First-principles data

Al4 Ge1 Ni1 (P4/mmm); hybrid DFT (HSE06); wavenumber of the lowest-lying optical phonon at the Brillouin zone centre (negative if imaginary): 124.9 cm⁻¹
Zn3BeSe4 (P-43m), Ni on Zn's site; hybrid DFT (HSE06); (-/0) CTL above the VBM: 1.85 eV; (-/0) CTL below the CBM: 1.13 eV
double perovskite Ba2LuIrO6, (111) slab, terminated by a half layer of Lu over BaO3; DFT (r2SCAN); Δz of surface Lu (positive away from the slab center): -0.23 Å
Ca1 Pb4 Se5 (I4/mmm); r2SCAN+rVV10; in-plane electron effective mass m*ab: 0.17 m_e; electron mass parallel to the c-axis: 0.42 m_e
HfTiFeIr (F-43m); DFT (r2SCAN); formation enthalpy: -0.63 eV/atom
Ba1 O8 Sr2 V2 (R-3m), (01-15) slab, terminated by 3 O over O, from the bulk band edges; hybrid DFT (HSE06); surface ionization potential (IP): 7.62 eV
zinc-blende InP (F-43m), O on P's site next to a vacancy of P; hybrid DFT (HSE06) (remark: the host may rearrange around O_P–v_P(+2); shallow levels aren't counted); maximum stable defect charge q: 2 e
Ag1 Ca2 Ni2 (Immm); DFT (r2SCAN); resistivity × MFP, worst axis: 21.9 ×10⁻¹⁶ Ω m²
Sr2CuZn2Sb3 (P63/mmc), at 1 GPa; HSE12; theoretical direct band gap: 0.348 eV
Sc4SiSe3 (I4/mmm); hybrid DFT (HSE06); V/N: 20.2 Å³ per atom
CsLi2CeCl6 (R-3); hybrid DFT (HSE06); theoretical Eg: 4.85 eV
Bi3 Mg1 Pd4 Sr2 (P-4m2); r2SCAN+rVV10; density of states at the Fermi level with spin-orbit coupling: 0.47 per eV per atom
B1 Mo1 Nb1 (Cmcm); DFT (r2SCAN); imaginary part of the interband dielectric function at 3 eV: 22; imaginary part of the interband dielectric function at 5 eV: 15
Al1 S8 W4 (F-43m); DFT (r2SCAN); magnetic moment: 0.08 Bohr magnetons per atom
SnTaO3 (C2), electrons; HSE06 + SOC; (S²σ/τ)_max at T = 300 K: 6.3 ×10¹⁰ W/(m K² s); (S²σ/τ)_max at T = 600 K: 11 ×10¹⁰ W/(m K² s); (S²σ/τ)_max at T = 900 K: 14 ×10¹⁰ W/(m K² s)
C1 O2 V6 (P-31m), lattice parameters set to Ti6CO2 values; DFT-PBEsol; electronic DOS in a window of about ±0.2 eV centered on the Fermi energy: 0.905 states/eV per atom
Cr1 Ga3 Ni12 (P4/mmm); r2SCAN + SOC; magnetocrystalline anisotropy energy per unit volume: -0.13 MJ/m³; magnetic anisotropy energy (MAE): -0.14 meV per magnetic atom; spin magnetization: 0.05 T
In1 Ir1 Mn2 (F-43m), lattice parameters set to Mn2CoIn values; DFT-PBEsol; electronic DOS in a window of about ±0.2 eV centered on the Fermi energy: 0.741 states/eV per atom; mean Fermi speed: 1.690 10⁵ m/s; spin polarization ratio near the Fermi energy: 24.98 %; maximum spin magnetic moment on a single atom: 3.099 Bohr magnetons
Ga2 La1 Mg2 (I4/mmm); DFT (r2SCAN); electron occupation of the 5d subshell per lanthanum atom: 2.2; centre of gravity of the occupied La 5d states with respect to the Fermi energy: -1.81 eV; electron occupation of the 4f subshell per lanthanum atom: 0.1; centre of gravity of the occupied La 4f states with respect to the Fermi energy: -1.26 eV; electron occupation of the 4s subshell per gallium atom: 1.3; centre of gravity of the occupied Ga 4s states with respect to the Fermi energy: -6.41 eV
Suzuki-type Na6MnCl8; r2SCAN+U; theoretical Eg: 4.85 eV
LiSrCuF6 (P312); hybrid DFT (HSE06); theoretical Eg: 4.14 eV
Bi1 Sb2 Te3 (P-3m1); r2SCAN+rVV10; Bi RMS displacement per axis at 298 K: 0.121 Å; Sb RMS displacement per axis at 298 K: 0.121 Å; Te RMS displacement per axis at 298 K: 0.107 Å
Br6 Ga2 Hf1 (P-31m); r2SCAN+rVV10; in-plane (ab) hole effective mass: 0.42 m_e; hole effective mass along c: 2.0 m_e
S2 Se1 Zn3 (Cc), (101) slab; DFT (r2SCAN); surface energy σ: 0.50 J/m2